First-principles data

* Tl3TaS4 (space group I-43m): DFT (r2SCAN) modulus of rigidity 6 GPa, E-modulus 17 GPa
* calcium metatantalate (space group C2/m): r2SCAN with spin–orbit coupling valence-band spin splitting Δ<sub>v</sub> 0.00 meV, k-linear spin-splitting coefficient of the valence band 0.00 eV Å, conduction-electron spin splitting 0.00 meV, spin-splitting coefficient α<sub>CB</sub> 0.00 eV Å
* CoSeO3·2H2O (space group P21/c): r2SCAN+U Néel temperature 6.6 K, T<sub>MFA</sub> 22 K, Curie–Weiss θ -5.7 K, magnon band width 6.3 meV, speed of the fastest magnons 2.0 km s⁻¹
* intermetallic Zr<sub>2</sub>MnAl<sub>3</sub> (space group P6<sub>3</sub>/mmc): DFT (r2SCAN) site-averaged Mn spin moment (incl. induced contributions) 3.24 Bohr magnetons
* ordered SnSe<sub>0.5</sub>S<sub>0.5</sub> (space group Pmc2<sub>1</sub>): r2SCAN+rVV10 volume per atom 25.9 A^3/atom
* Nb3WSeTe7 (space group R3m): rev-vdW-DF2 density of states N(E) averaged over approximately E<sub>F</sub> ± 0.4 eV 0.638 states/eV per atom
* Ba5Sr6Ca (space group Immm): DFT (r2SCAN) Drude plasma frequency 1.53 eV, r.m.s. Fermi speed 2.71 ×10⁵ m/s, smallest intraband plasma frequency 1.35 eV, maximum plasma energy ħω_p 1.81 eV
* In3Ga4P6As (space group R3m): PET-OMAD-S (machine-learned potential) formation enthalpy -0.28 eV/atom
* ordered In<sub>0.5</sub>Al<sub>0.5</sub>P<sub>0.5</sub>As<sub>0.5</sub> (space group P3m1): DFT (r2SCAN) compression modulus 72 GPa
* Mg2Cd2TeSe3 (space group C2): r2SCAN+rVV10 shifted to the HSE06 gap real part of the refractive index at 589 nm with the electric field 17° off the a axis 2.50, n (E ∥ b, λ = 589 nm) 2.50, index of refraction at 589 nm for light polarized 43° from the c-axis 2.51
* intermetallic NiCo<sub>2</sub> (space group Fd-3m), fixed RhCo<sub>2</sub> cell: DFT (LDA) theoretical band-gap energy 0.00 eV
* intermetallic CoNi<sub>4</sub>Ru (space group C2/m): DFT (r2SCAN) EFG tensor eigenvalue V<sub>zz</sub> for Co 2.67 ×10²¹ V/m², asymmetry parameter η of the Co EFG tensor 0.41, unsigned quadrupole coupling constant (QCC) of Co 27.1 MHz, highest Co NQR frequency 5.71 MHz, EFG tensor eigenvalue V<sub>zz</sub> for Ru -0.50 ×10²¹ V/m², asymmetry parameter η of the Ru EFG tensor 0.94